{"compound": "Nb10C7", "space_group": "C2/m", "method": "PET-MAD, by thermodynamic integration", "T_m (universal MLIP) [K]": 3083, "melting enthalpy ΔH_m from a foundation-model potential [kJ/mol]": 877, "relative volume change upon melting from a universal machine-learning interatomic potential [%]": 5.5}
{"compound": "orthorhombic ZrMoGe", "space_group": "Pnma, No. 62", "method": "PET-MAD, by thermodynamic integration", "T_m (universal MLIP) [K]": 2237, "melting enthalpy ΔH_m from a foundation-model potential [kJ/mol]": 138.6, "relative volume change upon melting from a universal machine-learning interatomic potential [%]": 7.2}
{"compound": "Ti5Si3", "space_group": "P63/mcm", "method": "PET-MAD, by thermodynamic integration", "T_m (universal MLIP) [K]": 2566, "melting enthalpy ΔH_m from a foundation-model potential [kJ/mol]": 320.0, "relative volume change upon melting from a universal machine-learning interatomic potential [%]": 5.0, "lab value": "melting point = 2130 °C (D88, congruent)"}
{"compound": "monoclinic Hf2CoGe2", "space_group": "C2/m, No. 12", "method": "PET-OMat, by thermodynamic integration", "T_m (universal MLIP) [K]": 1667, "melting enthalpy ΔH_m from a foundation-model potential [kJ/mol]": 135.5, "relative volume change upon melting from a universal machine-learning interatomic potential [%]": 6.2}
{"compound": "rhombohedral Zr5C3N2", "space_group": "R-3m, No. 166", "method": "PET-MAD, by thermodynamic integration", "T_m (universal MLIP) [K]": 3467, "melting enthalpy ΔH_m from a foundation-model potential [kJ/mol]": 668, "relative volume change upon melting from a universal machine-learning interatomic potential [%]": 16.6}